First-principles data

[r2SCAN] RhPt2Zn (Cmmm): small-sphere absorption in water over the 400–700 nm range = 15 μm²/μm³, small-sphere absorption in water over the 700–1350 nm range = 2.7 μm²/μm³